Calculated properties

formula	space group	functional	result
C2 O5 Zr1	R-3m	r2SCAN+rVV10	magnetic moment 0.00 μB/formula unit
Pt1 Rh1 Sc2	Fm-3m	PBE	magnetic moment 0.00 μB per formula unit
Ba1 Bi1 O3	P-3	r2SCAN	total spin moment per formula unit 0.00 μB
Ag2 Ca5 Pd24 Tl1	Cmmm	r2SCAN	magnetic moment 0.00 μB/formula unit